Calculated properties

## BaNiO3 (P63cm)
hybrid DFT (HSE06) results
unit cell volume (30 atoms): 398.7 Å³
volume per atom: 13.29 Å³